DFT results

α-AlCaF₅ (space group C2/c); DFT-HSE06; unit cell volume (28 atoms): 371.7 Å³
ZnMgO₂ (space group P3m1); DFT-PBEsol; unit cell volume (16 atoms): 189.7 Å³
Zn₄Ge₄TeSe₃ (space group P3m1); MACE-MPA-0 (machine-learned potential); unit cell volume (12 atoms): 258.0 Å³
SnCs₂F₂Br₄ (space group C2/m); DFT-r2SCAN; unit cell volume: 607.1 Å³; number of formula units Z: 2
AlPtZr (space group P6̄2m); r2SCAN+rVV10; unit cell volume: 158.4 Å³; number of atoms in the cell: 9
1T-PtS₂; rVV10; unit cell volume (3 atoms): 57.30 Å³
WVNb₂ (space group Fm3̄m); PET-OMat-S (machine-learned potential); unit cell volume (16 atoms): 265.5 Å³
CrTi₂ (space group I4/mmm); DFT-PBEsol; unit cell volume (Z = 2): 87.47 Å³
Ga₂HgSe₂ (space group R3̄m); PET-OMAD-S (machine-learned potential) (remark: doubtful: it relaxed to a cell whose proportions differ from the given one's by over 8%); unit cell volume (hexagonal axes, Z = 3): 390.5 Å³; volume per atom: 26.03 Å³
TlIn2CrBr6 (space group P21/c); r2SCAN+U+rVV10; unit cell volume: 614.2 Å³; number of atoms in the cell: 20; volume per atom: 30.71 Å³
cubic perovskite ZrBaO₃; DFT-r2SCAN; unit cell volume: 74.35 Å³; number of formula units Z: 1
elpasolite AlNaRb₂F₆; PBEsol+D3; unit cell volume (Z = 4): 558.8 Å³
InNa₂AsIBr₅ (space group P1); DFT (LDA); unit cell volume (10 atoms): 305.0 Å³
Ge₄SSe₂Te (space group Cm); rVV10; unit cell volume: 821.2 Å³; number of atoms in the cell: 32; volume per atom: 25.66 Å³
Sc₂YN₃ (space group C2/m); PET-OMat-S (machine-learned potential); unit cell volume (24 atoms): 302.6 Å³
Rh₃Co₃Ti₂ (space group R3̄m); DFT-PBEsol; unit cell volume (hexagonal axes): 299.1 Å³; number of formula units Z: 3; volume per atom: 12.46 Å³